Cu2NiO3 (space group C2) / r²SCAN / unit cell volume 115.3 Å³ / number of formula units Z 2 / volume per atom 9.610 Å³
Mn2C (space group Pnnm) / PBEsol / unit cell volume 55.75 Å³ / number of atoms in the cell 6 / volume per atom 9.291 Å³